First-principles data

Within DFT (r2SCAN), tetragonal CsGeI₂Br (P4/mmm, No. 123) is found to have a cell volume V of 198.3 Å³, a number of formula units Z of 1 and a volume per atom of 39.66 Å³.
Within HSE03, hexagonal Hf₄CuC₂S (P-6m2, No. 187) is found to have a cell volume V of 122.6 Å³ and a number of formula units Z of 1.